Computed values

## La₆S₂Se₃Sn (C2/m)
r²SCAN+rVV10 results
electrons per atom (filled shells, La 5d): 2.1
electrons per atom (filled shells, La 4f): 0.2
band centre from the Fermi level (filled shells, La 4f): -2.18 eV
electrons per atom (filled shells, Sn 5s): 1.3
band centre from the Fermi level (filled shells, Sn 5s): -6.98 eV
electrons per atom (filled shells, Sn 5p): 2.9

## BiCrO₈P₂ (P-3m1)
HSE06 results
calculated band gap: 4.84 eV